DFT results

Within PET-MAD-S 1.6 (machine-learned potential), ScRhAgAu (Pmmm) is found to have an E_f of -0.56 eV/atom.
the CdI2-type VI2(0001) surface (P-3m1) (I termination above V, from the bulk band edges) was studied in r2SCAN+U+rVV10, where its surface EA equals 2.98 eV.
C6H12O14P2Zn (P-1) was studied in r2SCAN + SOC, where its spin-orbit-induced spin splitting in the valence band equals 0.00 meV, its spin-splitting parameter α of the valence band equals 0.00 eV Å, its spin-orbit-induced spin splitting in the conduction band equals 0.00 meV and its conduction band spin splitting parameter α_c equals 0.00 eV Å.
La6ON5 (C2/m) was studied in r2SCAN, where its N 2p orbital occupancy per atom equals 4.0 and its band center ε_2p − E_F of occupied N states equals -2.37 eV.
Mg2Cd2ZnSe5 (I-4m2) was studied in PET-MAD-S 1.6 (machine-learned potential) (remark: without LO-TO splitting), where its maximum zone-center phonon frequency (no LO-TO splitting) equals 328 cm^-1.
Within r2SCAN, AlNbO4 (P2/c) is found to have a magnetization M of 0.00 μB/atom.
Within r2SCAN+rVV10, the AuInSe2(103) surface (I-42m) (Se termination above In) is found to have a shift of the outer Se atoms toward the vacuum, relative to the slab midplane of -0.06 Å.
Within r2SCAN+rVV10, an Au(111) coating on PbO(001) (remark: this method failed a lab check: a work of adhesion's change between two substrates) is found to have a work of separation of 0.660 J/m^2, a metal–substrate work of adhesion W_a (not exceeding 2σ_metal) of 0.661 J/m^2 and a wetting angle of 117 °.